Calculated properties

Q: What does r2SCAN give for Mn3Ge (Fm-3m)?
A: The lowest optical phonon at the zone centre (negative if imaginary) is 158.2 cm⁻¹.

Q: What does r2SCAN give for RaSrInSbO6 (F-43m)?
A: The volume is 14.2 Å³/atom.

Q: What does r²SCAN+rVV10 give for Ba6IrN (C2/m)?
A: The cohesive energy is 3.49 eV/atom, the density is 4.89 g/cm³ and the formation energy with spin-orbit coupling is -0.258 eV/atom.

Q: What does r²SCAN+rVV10 give for AcMg3P3 (R-3)?
A: The mean Bader charge (Ac) is 1.89 e, the mean Bader charge (Mg) is 1.61 e and the mean Bader charge (P) is -2.24 e.

Task: estimate the r²SCAN+rVV10 result for Tl2GeBrCl3 (I4mm).
Answer: mean Bader charge (Tl) 0.76 e, mean Bader charge (Ge) 1.15 e, mean Bader charge (Br) -0.66 e and mean Bader charge (Cl) -0.67 e

Q: What does r2SCAN give for orthorhombic LaGaO3 (Pnma) (at 300 K)?
A: The cubic forces at classical thermal displacements percent of harmonic is 14, the four phonon percent of heat carrying phonons scattering is 9 and the tunnelling percent of conductivity is 13.

Q: What does r²SCAN+U shifted to the HSE06 gap give for MgNiO3 (Pnma)?
A: The refractive index at 589 nm (along a) is 4.60, the refractive index at 589 nm (along b) is 3.48 and the refractive index at 589 nm (along c) is 3.76.

Q: What does r2SCAN give for amorphous Cu46Zr46Al8 (remark: a learned potential made the glass; this method failed its lab check)?
A: The total thermal conductivity at 300 K is 4.89 W/(m K), the electronic thermal conductivity at 300 K is 4.29 W/(m K) and the vibrational thermal conductivity at 300 K is 0.59 W/(m K).

Task: estimate the r2SCAN result for Ta2C/ZnS(001).
Answer: interface energy 0.41 J/m²

Task: estimate the HSE06 + spin-orbit coupling result for conduction electrons in BaSb2F12 (barium hexafluoroantimonate) (P-1).
Answer: highest power factor over relaxation time (300 K) 3.5 ×10¹⁰ W/(m K² s), highest power factor over relaxation time (600 K) 9.5 ×10¹⁰ W/(m K² s) and highest power factor over relaxation time (900 K) 16 ×10¹⁰ W/(m K² s)

Task: estimate the r²SCAN+rVV10 result for P42/mnm MoO2(100) grown on P63/mmc Ti3Al(10-10), lattice match 2.
Answer: work of separation 4.35 J/m², shortest distance across 1.91 Å and contact potential 2.72 eV

Task: estimate the r²SCAN+rVV10 result for I4/mmm MoSi2(001) grown on Cmcm HfSi2(010).
Answer: shortest distance across 2.49 Å

Task: estimate the r²SCAN+rVV10 result for K3Sm2AcTe6 (C2/m).
Answer: hole mass (along a) 0.48 m_e, hole mass (along b) 0.49 m_e and hole mass (normal to the ab plane) 2.2 m_e

Task: estimate the r²SCAN+DMFT at 600 K with a fixed double counting, paramagnetic result for Lu3FeCo2C3 (P-4m2) (double counting: fixed, bands: r2scan, kelvin: 600).
Answer: paramagnet's gap by DMFT 0.0 eV, paramagnet's largest lasting local moment along one axis by DMFT 1.01 μB and largest instantaneous local moment along one axis by DMFT 1.93 μB

Q: What does r2SCAN give for KCdP (P-6m2)?
A: The lowest optical phonon at the zone centre (negative if imaginary) is 94.16 cm⁻¹, the mean lattice thermal conductivity at 300 K is 2.203 W/(m K), the lattice thermal conductivity across the c axis at 300 K is 2.763 W/(m K), the lattice thermal conductivity along the c axis at 300 K is 1.083 W/(m K) and the mean lattice thermal conductivity at 300 K with a single isotope of each element is 2.232 W/(m K).

Task: estimate the r2SCAN result for Zr5Ga3O (P63/mcm).
Answer: permittivity at 633 nm (ε1) 4.9 and permittivity at 633 nm (ε2) 20

Task: estimate the r²SCAN+rVV10 result for Rb2YScSe4 (P2/m).
Answer: distance to the next valence band 0.00 eV

Task: estimate the r²SCAN+rVV10 with HSE06 band edges result for the Fd-3m ZnFe2O4(100)/P-4m2 AlGaAs2(100) [zincblende (110)] heterojunction.
Answer: valence offset (film less substrate) -1.21 eV and conduction offset (film less substrate) -0.07 eV

Task: estimate the r2SCAN result for CeMg2Rh3 (P-3m1).
Answer: interband ε2 (3 eV) 17 and interband ε2 (5 eV) 6.2

Task: estimate the r2SCAN result for Ca2Zn2Al (Immm).
Answer: permittivity at 633 nm (ε1) -15 and permittivity at 633 nm (ε2) 17

Task: estimate the r2SCAN result for ScMgAg (Pnma).
Answer: states at the Fermi level 0.79 per eV per atom

Task: estimate the r²SCAN+U+rVV10 result for MnGe2F6 (C2/c).
Answer: distance to the next valence band of its spin 0.23 eV

Q: What does r2SCAN give for Ni2WAl (P-1)?
A: The states at Fermi level is 0.47 per eV per atom.

Task: estimate the r²SCAN + spin-orbit coupling result for Sc2Se3 (scandium sesquiselenide) (C2/m) (remark: The undoped crystal's own electrons and holes change the coefficient by 10 μV/K or more up to 10¹⁸ per cm³ at 900 K, and the second set's often at heavier doping and lower temperature too. Those values hang on the gap, and on giving electrons and holes the same relaxation time. r2SCAN usually makes a gap too narrow. HSE06 gives these bands a gap of 1.24 eV).
Answer: undoped conductivity over relaxation time (best conducting, 600 K) 0.0031 ×10¹⁸ per Ω m s, undoped conductivity over relaxation time (best conducting, 900 K) 0.076 ×10¹⁸ per Ω m s, undoped conductivity over relaxation time (second, 600 K) 0.0029 ×10¹⁸ per Ω m s, undoped conductivity over relaxation time (second, 900 K) 0.070 ×10¹⁸ per Ω m s, undoped conductivity over relaxation time (third, 600 K) 0.0026 ×10¹⁸ per Ω m s and undoped conductivity over relaxation time (third, 900 K) 0.065 ×10¹⁸ per Ω m s